First-principles data

r2SCAN+rVV10 predicts that a two-dimensional structure of tin hafnium oxide SnHfO3 [R-3] (2 layers) has a cleavage energy E_cl of 0.25 J/m^2.
PBEsol+D3(BJ)-ATM gives a two-dimensional structure of TlGaTeS [R3m] (1 layer) a cleavage energy E_cl of 0.50 J/m^2.
rVV10 gives a two-dimensional structure of cuprous sulfate [Fddd] (2 layers) a cleavage energy E_cl of 0.52 J/m^2.
LDA (VWN) predicts that a two-dimensional structure of 2H-tin(IV) sulfide (1 layer) (remark: doubtful: it includes the strain energy of another functional's geometry) has a cleavage energy E_cl of 0.18 J/m^2.
PET-OMAD-S+D3(BJ) (machine-learned potential) gives a two-dimensional structure of In8Se5S3 [Cm] (1 layer) a cleavage energy E_cl of 0.48 J/m^2.
PET-MAD-S 1.6+D3(BJ) (machine-learned potential) gives a sheet of InGaSe2 [R3m] (2 layers) a cleavage energy E_cl of 0.31 J/m^2.
PBE+D3(BJ) predicts that a two-dimensional structure of 1T-hafnium(IV) selenide (2 layers) has a cleavage energy E_cl of 0.46 J/m^2.
DFT-LDA predicts that a two-dimensional structure of SnSSe [P3m1] (1 layer) has a cleavage energy E_cl of 0.19 J/m^2.